Simulation summary

compound; symmetry; method; μ0M [T]; DOS spin polarization at EF [%]
Ni24Pt5; I-43m; r2SCAN; 0.68; -75